{"compound": "Mn3Fe2Ge3O12 garnet", "method": "r2SCAN+U", "Curie–Weiss θ [K]": -80}
{"compound": "NbCo3Ga2", "space_group": "P4/mmm, #123", "method": "r²SCAN", "Curie–Weiss θ [K]": -344}
{"compound": "Ag3ReCl7", "space_group": "Cm", "method": "r2SCAN+rVV10", "Curie–Weiss θ [K]": -61}
{"compound": "TlCoVS3", "space_group": "P21/m", "method": "r²SCAN", "Curie–Weiss θ [K]": -1000, "spin-wave bandwidth [meV]": 261}
{"compound": "Hf5Fe4Ag", "space_group": "P4/mmm", "method": "r²SCAN", "Curie–Weiss θ [K]": 437}
{"compound": "C24H30Fe4O14", "space_group": "P-1", "method": "r2SCAN+rVV10", "Curie–Weiss θ [K]": 165}
{"compound": "SrMoF5", "space_group": "C2/c, #15", "method": "r2SCAN+U", "Curie–Weiss θ [K]": -7.9}
{"compound": "La2AlGe2", "space_group": "C2/c, #15", "method": "r²SCAN", "Curie–Weiss θ [K]": 123}
{"compound": "Li4MnSbO6", "space_group": "C2, #5", "method": "r2SCAN+U", "Curie–Weiss θ [K]": -3.8}
{"compound": "Ba2Cu2P2Te2O13", "space_group": "C2/c", "method": "r2SCAN+U", "Curie–Weiss θ [K]": -27}
{"compound": "CoRu7", "space_group": "P-6m2, #187", "method": "r²SCAN", "Curie–Weiss θ [K]": -212}
{"compound": "AgCoPO4", "space_group": "P-1, #2", "method": "r2SCAN+U", "Curie–Weiss θ [K]": -16}
{"compound": "Ba2Fe2P2N", "space_group": "C2/m, #12", "method": "r²SCAN", "Curie–Weiss θ [K]": -1530}
{"compound": "Ba8Ni6N7", "space_group": "C2/c, #15", "method": "r²SCAN", "Curie–Weiss θ [K]": 30}
{"compound": "HfTi6In5", "space_group": "Immm, #71", "method": "r²SCAN", "remark": "With all its spins parallel, the crystal lies 16 meV per spin above this order in r2SCAN, which is far more than in the model. So its spins don't follow the model, and none of these values can be relied on", "Curie–Weiss θ [K]": 59}